Simulation summary

ScMnPb (P63/mmc, hexagonal) | PBEsol | cell volume V 114.8 Å³ | number of atoms in the cell 6
MgZnSn (F-43m, cubic) | PBE | cell volume V 270.0 Å³ | number of atoms in the cell 12
Li4Y3BiS8 (R-3m, rhombohedral) | r2SCAN | cell volume V (hexagonal axes, 48 atoms) 995.5 Å³
YBiS3 (Pnma) | r2SCAN+rVV10 | cell volume V (Z = 4) 499.4 Å³
Hf6AgBi2 (P-62m, hexagonal) | MACE-MPA-0 (machine-learned potential) | cell volume V 200.8 Å³ | number of atoms in the cell 9
La4Al2S (C2/m) | r2SCAN | cell volume V 429.1 Å³ | number of formula units Z 2
In2AlN3 (P3m1, trigonal) | SevenNet-0+D3(BJ) (machine-learned potential) | cell volume V 166.3 Å³ | number of formula units Z 2
Ni2MnIn (Fm-3m, cubic) | MACE-MPA-0 (machine-learned potential) | cell volume V 224.4 Å³ | number of atoms in the cell 16
Ag5Si (Amm2, orthorhombic) | AM05 | cell volume V (12 atoms) 196.3 Å³
In16OsMo7O48 (Cmmm) | r2SCANh | cell volume V 1752 Å³ | number of formula units Z 2
rock-salt VN (Fm-3m, cubic) | PBEsol | cell volume V 67.72 Å³ | number of formula units Z 4 | volume per atom 8.465 Å³
InAl3P4 (P-43m, cubic) | r2SCAN | cell volume V 173.8 Å³ | number of formula units Z 1
α-quartz SiO2 (P3221, trigonal) | HSE06 | cell volume V (9 atoms) 118.0 Å³
TlLiOS (P4/nmm, tetragonal) | PBE+D3(BJ) | cell volume V (8 atoms) 126.6 Å³ | volume per atom 15.83 Å³
Cd4Se3Te (P3m1, trigonal) | PBEsol | cell volume V (8 atoms) 237.5 Å³ | volume per atom 29.69 Å³
Pt2Te (P63/mmc, hexagonal) | PBEsol | cell volume V 115.1 Å³ | number of formula units Z 2
Rh2NiInB (P4/mmm, tetragonal) | PBEsol | cell volume V (Z = 1) 64.81 Å³
LuCuO2 (P63/mmc, hexagonal) | r2SCAN | cell volume V 115.7 Å³ | number of atoms in the cell 8
CrSi2 (Fddd, orthorhombic) | PET-OMat-S (machine-learned potential) | cell volume V 285.3 Å³ | number of formula units Z 8 | volume per atom 11.89 Å³
LuSiGeNbO8 (I-4m2) | SevenNet-l3i5 (machine-learned potential) | cell volume V (Z = 2) 277.3 Å³
Mg2AgAu3Hg10 (Cm, monoclinic) | HSE06 | cell volume V (Z = 2) 734.0 Å³
LiAu2Al (Fm-3m, cubic) | TM | cell volume V 238.3 Å³ | number of formula units Z 4
RbPaS2 (R-3m) | r2SCAN+rVV10 | cell volume V (hexagonal axes) 325.8 Å³ | number of formula units Z 3
TaNb4Mo5 (P4/mmm, tetragonal) | LDA | cell volume V 160.5 Å³ | number of formula units Z 1